Fe₆GeSi (P4/mmm) was studied in r2SCAN, where its rms atomic displacement of iron per Cartesian direction at 298 K equals 0.084 Å, its rms atomic displacement of germanium per Cartesian direction at 298 K equals 0.082 Å and its rms atomic displacement of silicon per Cartesian direction at 298 K equals 0.099 Å. cubic perovskite RbPdF₃ was studied in r2SCAN, where its formation energy equals -2.14 eV per atom. Within r²SCAN+rVV10, a neutral vacancy on the Re sublattice in Sr₂CoReO₆ (P2₁/c) (40-atom cell, from the pure elements) (remark: not the ground state; doubtful: it includes the strain energy of another functional's geometry) is found to have an E_form of 4.97 eV. Within HSE06+BSE, YBO₃ (yttrium orthoborate) (P2₁/m) (on the lattice of LaBO3) is found to have a lowest direct exciton binding energy of 0.832 eV, a lowest dipole-allowed exciton energy of 5.425 eV and a real part of the complex refractive index at 589 nm with excitonic effects of 1.932. A vacancy on the O sublattice in Bi₄O₇ (P1̄) (site 2i at 0.29 0.05 0.44, in equilibrium with the phases into which the crystal would decompose) was studied in r²SCAN with HSE06 band edges (remark: further charges may be stable; From another starting structure this defect rearranged the whole cell, so a lower form exists, its energies are upper limits, and its levels may be wrong), where its E_f(q = 0, EF = E_VBM) equals 0.60 eV. C2/m CuNbO3(110) on F-43m ErAuSn(100) was studied in r²SCAN+rVV10 with HSE06 band edges (remark: 4f levels left out), where its VBO (film − the substrate) equals -2.04 eV and its CBO (film − the substrate) equals 0.17 eV. Within HSE06 with spin–orbit coupling, negative charge carriers (e⁻) in Mg₂SiO₄ (dimagnesium silicate) (Cmc2₁) is found to have an absolute Seebeck coefficient S(T = 900 K) at doping level N = 1e+18 cm⁻³ of -513 μV/K, an absolute Seebeck coefficient S(T = 900 K) at doping level N = 1e+19 cm⁻³ of -317 μV/K and an absolute Seebeck coefficient S(T = 900 K) at doping level N = 1e+20 cm⁻³ of -139 μV/K. CsLuS₂ (P6₃/mmc) was studied in MS-B86bl, where its volume equals 28.5 A^3/atom. SbSe (Cmce) (temperature: 300) was studied in Boltzmann equation in r²SCAN+rVV10, where its average lattice thermal conductivity at room temperature from the Boltzmann transport equation with r2SCAN equals 1.15 W/(m·K), its mean fractional phonon linewidth at room temperature from r²SCAN Boltzmann transport calculations equals 6.58 % and its off-diagonal share of the lattice thermal conductivity at room temperature from r2SCAN Boltzmann transport equals 13.65 %. Within LDA, a substitutional Si impurity at the Ga site in a sheet of Mn₂Ga₂Se₅ (25% Si) (remark: not the ground state) is found to have a N(E) within ~0.4 eV of EF of 0.355 states/eV per atom, a spin polarization P close to the Fermi level of -16.83 %, a total spin magnetic moment of the cell of 19.03 Bohr magnetons and a largest atomic spin magnetic moment of 4.136 Bohr magnetons. Within r2SCAN, CuAu-ordered GaAlN2 (P-4m2) is found to have an αV/3 at room temperature of 3.4 ppm/K, an average linear CTE (300–1000 K) of 5.1 ppm/K, a fully quasi-harmonic thermal expansion coefficient at room temperature of 3.4 ppm/K, a Gruneisen constant at room temperature of 0.82, a thermal pressure coefficient at room temperature of 2.0 MPa/K and a relative volume increase due to zero-point motion of 0.75 % of volume. BaMg₅Pd₂ (Immm) was studied in r2SCAN, where its modulus of the palladium nuclear quadrupole coupling e²Qq/h equals 48.8 MHz and its highest ν_NQR(Pd) equals 14.0 MHz. V₁₂PtGa₃ (Pmmm) was studied in r2SCAN, where its partial DOS of V 3d states at EF per eV and V atom equals 1.16, its partial DOS of Pt 5d states at EF per eV and Pt atom equals 0.23, its partial DOS of Ga 4s states at EF per eV and Ga atom equals 0.021 and its partial DOS of Ga 4p states at EF per eV and Ga atom equals 0.22. RbCaAs (P4/nmm) was studied in r²SCAN and r²SCAN+rVV10, where its ε∞ equals 5.20, its ionic dielectric constant equals 5.75, its index of refraction (n) equals 2.28, its birefringence δ equals 0.128, its normal-incidence reflectance below the band gap equals 0.152 and its electronic polarizability equals 14.4 Å³ per formula unit. Within PBEsol, an In₂HfCl₂Br₄(110) slab (C2/m) (11.7 Å film) is found to have a calculated direct gap Eg,dir of 2.406 eV. Within r2SCAN, CuF₃ (copper trifluoride) (P6₃22) is found to have an energy above hull (E_hull) of 21 meV atom⁻¹, a cohesion energy of 3.27 eV per atom and a mass per unit volume of 4.79 g/cm3.